Calculated properties

r²SCAN+rVV10 predicts that K(110) on Ni2Si(210) (Co2Si structure) has a work of separation of 1.22 J m-2, an effective work of adhesion min(W$_{sep}$, 2γ_metal) of 0.26 J m-2, a wetting angle θ of 0 deg and an interfacial separation of 2.34 Å.